Formula; Symmetry; Method; Result
La₂TaNb₃Ru₄; C222; DFT-PBEsol; "cell volume 406.0 Å³; number of atoms in the cell 20"
IrNi; I4₁/amd; MS-B86bl; "cell volume 97.77 Å³; number of formula units Z 4"
Ca₂CuO₂F₂; I4/mmm; r2SCAN+U; cell volume (14 atoms) 174.0 Å³
Cd2HgS2Se; P3m1; MACE-MPA-0 (machine-learned potential); cell volume (Z = 1) 167.2 Å³
wolframite-type ScTaO4; P2/c; SevenNet-0 (machine-learned potential); cell volume (12 atoms) 144.0 Å³
Pb₂HfZrO₆; Pmm2; MACE-MPA-0 (machine-learned potential); "cell volume 148.8 Å³; number of formula units Z 1"
NaLi7Se4; P-43m; PET-OMAD-S (machine-learned potential); "cell volume 224.4 Å³; number of atoms in the cell 12"
wurtzite HgTe; -; Stillinger-Weber (force field); "cell volume 134.8 Å³; number of formula units Z 2; volume per atom 33.70 Å³"
LiAg₂SbCl₆; R3; WC; cell volume (hexagonal axes, 30 atoms) 685.7 Å³
UCoGe; Pnma; DFT-PBEsol; "cell volume 194.9 Å³; number of formula units Z 4"
ScInN2; Pmmn; DFT-PBEsol; "cell volume 95.12 Å³; number of formula units Z 2"
In₂BiTe; I4₁/amd; r2SCAN+rVV10; "cell volume (Z = 4) 476.2 Å³; volume per atom 29.76 Å³"
Lu3BiO6; R-3; DFT-PBEsol; cell volume (hexagonal axes, Z = 6) 879.8 Å³
SnSiO4; P63; DFT-r2SCAN; "cell volume 230.8 Å³; number of atoms in the cell 12"
FeVAs₂; P3̄m1; DFT-PBEsol; "cell volume 57.26 Å³; number of atoms in the cell 4"
RuIrO5; Pmn21; r2SCAN+rVV10; "cell volume 791.0 Å³; number of formula units Z 10"